Computed values

DFT-PBEsol predicts that CsNaCdTe₂ (I4̄m2, No. 119) has an effective mass of electrons of 0.15 mₑ. r²SCAN+U gives AgUF₆ (R3̄, No. 148) an effective mass of electrons of 6.80 mₑ. r²SCAN+rVV10 predicts that C6H8N2O4 (P21/c) has an effective mass of electrons of 7.20 mₑ. r²SCAN+rVV10 gives Rb₂LiRhCl₆ (P3̄m1, No. 164) an effective mass of electrons of 1.70 mₑ. DFT-PBEsol predicts that AgCuAl₂S₄ (I4̄2m, No. 121) has an effective mass of electrons of 0.21 mₑ. r²SCAN+rVV10 gives Cd₃Mg₂SeTe₄ (I4̄m2, No. 119) an effective mass of electrons of 0.13 mₑ. optB88-vdW predicts that CaOCl (C2/m) (remark: doubtful) has an effective mass of electrons of 2.17 mₑ. mBJ gives zircon-type ScPO₄ (I4₁/amd, No. 141) (+1.6% uniaxial strain along [100]) an effective mass of electrons of 7.00 mₑ. DFT-r2SCAN predicts that Ge₃SnO₆ (R3̄, No. 148) (remark: doubtful) has an effective mass of electrons of 0.28 mₑ. DFT-r2SCAN gives Ba₂Ga₄Te₅Se₃ (Pm, No. 6) an effective mass of electrons of 0.32 mₑ. HLE17 predicts that ScSbGa₂O₆ (Pcc2, No. 27) has an effective mass of electrons of 1.23 mₑ. DFT-r2SCAN predicts that Sn₃Br₄I₂ (P3̄m1, No. 164) (-1% biaxial strain in the (0001) plane) has an effective mass of electrons of 0.52 mₑ. DFT-r2SCAN gives Ba₂NpO₂N₂ (I4/mmm, No. 139) an effective mass of electrons of 1.00 mₑ. r²SCAN+rVV10 predicts that NaFeS₂ (C2/m, No. 12) has an effective mass of electrons of 5.40 mₑ. DFT-HSE06 predicts that RbNa2VO4 (I-42m) has an effective mass of electrons of 1.96 mₑ. DFT-r2SCAN gives Mg₃(SO₄)₂(OH)₂ (P4₃2₁2, No. 96) an effective mass of electrons of 0.51 mₑ. DFT-r2SCAN gives Be2PH (Pm) an effective mass of electrons of 0.37 mₑ. TPSS predicts that delafossite ScCuO₂ (R3̄m, No. 166) (+1.5% biaxial strain in the (0001) plane) has an effective mass of electrons of 0.73 mₑ. DFT-r2SCAN gives Mg₃BeP₂O (P4/mmm, No. 123) (remark: doubtful: the gap is so narrow that the bands may be inverted) an effective mass of electrons of 0.39 mₑ. DFT-r2SCAN predicts that Zn4SSe2Te (Pmm2) (at 2 GPa) has an effective mass of electrons of 0.14 mₑ. DFT-r2SCAN predicts that K₂GeSi₆O₁₅ (Cc, No. 9) has an effective mass of electrons of 0.50 mₑ. r²SCAN+rVV10 gives Rb₄CrSe₄ (P4₂/nmc, No. 137) an effective mass of electrons of 3.00 mₑ. rev-vdW-DF2 gives P2S3 (Pnma) an effective mass of electrons of 0.40 mₑ. DFT-r2SCAN gives Rb₂CuRhF₆ (Fm3̄m, No. 225) an effective mass of electrons of 1.30 mₑ.